LuNbN2 (P63/mmc); r2SCAN+rVV10; cell volume V: 92.48 Å³; number of atoms in the cell: 8; volume per atom: 11.56 Å³
cubic FeZrSe (F-43m); r²SCAN; cell volume V (Z = 4): 195.6 Å³; volume per atom: 16.30 Å³
Mo (Fm-3m); EAM (force field); cell volume V: 69.90 Å³; number of atoms in the cell: 4; volume per atom: 17.48 Å³
monoclinic Hg3Se2Br2 (C2/m); r2SCAN+D4; cell volume V (Z = 8): 1647 Å³
monoclinic Hf2S3 (C2/m); GGA-PBEsol (remark: doubtful: two programs disagree under PBEsol); cell volume V (Z = 4): 379.5 Å³
trigonal IrNiCu9Al (P3m1); GGA-PBEsol; cell volume V: 141.8 Å³; number of formula units Z: 1
orthorhombic InGa5NPSb4 (Pmm2); PET-OMat-S (machine-learned potential); cell volume V: 305.7 Å³; number of atoms in the cell: 12; volume per atom: 25.47 Å³
cubic AgTcO3 (Pm-3m); r²SCAN; cell volume V: 57.25 Å³; number of atoms in the cell: 5
trigonal InGaScAs3 (P3m1); GGA-PBE; cell volume V: 164.7 Å³; number of atoms in the cell: 6
monoclinic SnSi2O5 (P2_1/c); HSE; cell volume V: 633.9 Å³; number of atoms in the cell: 32
tetragonal Mg4Cu3In (P4/mmm); vdW-DF-C09; cell volume V: 134.0 Å³; number of formula units Z: 1; volume per atom: 16.75 Å³
Ag3SbSe4 (Pmn21); r2SCAN+rVV10; cell volume V (16 atoms): 417.1 Å³; volume per atom: 26.07 Å³
orthorhombic NaCd2InS4 (Pmn2_1); HSE; cell volume V: 419.5 Å³; number of atoms in the cell: 16
orthorhombic MgCdB4 (Pmmm); GGA-PBEsol; cell volume V: 61.08 Å³; number of formula units Z: 1
trigonal CdHg5Te6 (P31m); Stillinger-Weber (force field); cell volume V: 404.9 Å³; number of formula units Z: 1
orthorhombic KSnH (Ama2); PET-OMAD-S (machine-learned potential); cell volume V (12 atoms): 319.2 Å³
tetragonal AcAgBi2 (P4/nmm); r2SCAN+rVV10; cell volume V: 240.0 Å³; number of atoms in the cell: 8
MgCdS2 (R3m); PET-MAD-S 1.6+D3(BJ) (machine-learned potential); cell volume V (hexagonal axes): 283.5 Å³; number of formula units Z: 3
D022 TaPd3 (I4/mmm); OFR2; cell volume V: 119.8 Å³; number of atoms in the cell: 8
orthorhombic Sr2NiPdB2N2 (Pccm); r²SCAN; cell volume V: 223.4 Å³; number of atoms in the cell: 16; volume per atom: 13.96 Å³
triclinic AlInGa2S4Se2 (P1); SevenNet-0+D3(BJ) (machine-learned potential); cell volume V: 229.5 Å³; number of formula units Z: 1
monoclinic Mg2Al2ZnS6 (C2/m); PET-OMat-S (machine-learned potential); cell volume V: 399.4 Å³; number of atoms in the cell: 22
NaCl-type SnS; LAK; cell volume V (8 atoms): 212.7 Å³
tetragonal ZrIr2Co (P4/mmm); mBEEF; cell volume V (4 atoms): 56.83 Å³
trigonal Hg3Zn3SeTe5 (P3m1); GGA-PBEsol; cell volume V: 363.1 Å³; number of formula units Z: 1
Cu3CoNi2P3 (Amm2); PET-OMat-S (machine-learned potential); cell volume V (18 atoms): 212.3 Å³; volume per atom: 11.79 Å³
orthorhombic NaHF2 (Pnnm); HSE; cell volume V (Z = 2): 90.35 Å³; volume per atom: 11.29 Å³
rhombohedral Rb2MgC2O6 (R-3m); r²SCAN; cell volume V (hexagonal axes, 33 atoms): 431.6 Å³
tetragonal Ta3Nb3Sn2 (P4mm); r²SCAN; cell volume V (8 atoms): 152.6 Å³; volume per atom: 19.07 Å³
tetragonal BeTa2 (I4/mcm); PET-OMAD-S (machine-learned potential); cell volume V (Z = 4): 173.5 Å³
rhombohedral Al5P3AsSb (R3m); MACE-MPA-0 (machine-learned potential); cell volume V (hexagonal axes, 30 atoms): 681.3 Å³
cubic Cu3As (Pm-3m); WC; cell volume V (4 atoms): 92.76 Å³